DFT results

KAu3S2 (space group P-3m1, No. 164) by HSE06 → calculated band gap 2.02 eV
HgZn3Te4 (space group Pmn21) by DD-RSH-CAM with spin-orbit coupling → calculated excess of the least direct gap over the band gap by DD-RSH-CAM 0.00 eV
Dy3CoAlS7 (space group P63) by r2SCAN → distance to the next valence band of its spin 0.01 eV
SrRh4B (space group P6/mmm, No. 191) by r2SCAN → states at the Fermi level 1.01 per eV per atom